monoclinic Cd31S8Se24Sn (Cm, no. 8), (1 0 0) surface plane
functional: r2SCAN
surface energy: 0.3 J/m²

monoclinic O2Sb2Se3Sr2 (C2/m, no. 12), hole carriers
functional: HSE06 + spin-orbit coupling
Seebeck coefficient at 600 K (doping 1e+18 per cm³): 517 μV/K
Seebeck coefficient at 600 K (doping 1e+19 per cm³): 323 μV/K
Seebeck coefficient at 600 K (doping 1e+20 per cm³): 158 μV/K
Seebeck coefficient at 600 K (doping 1e+21 per cm³): 59 μV/K

antimonselite (antimony selenide)
functional: r²SCAN+rVV10
elastic constant (C44): 5.5 GPa
elastic constant (C55): 11.9 GPa
elastic constant (C66): 9.3 GPa

orthorhombic zirconium diarsenide (Pnma, no. 62), conduction-band electrons
functional: HSE06 + spin-orbit coupling
highest power factor over relaxation time (300 K): 1.9 ×10¹⁰ W/(m K² s)
highest power factor over relaxation time (600 K): 6.1 ×10¹⁰ W/(m K² s)
highest power factor over relaxation time (900 K): 12 ×10¹⁰ W/(m K² s)